Computed values

* Ce3Pd2O8 (space group I4/mmm): r²SCAN total spin moment 0.00 μB/formula unit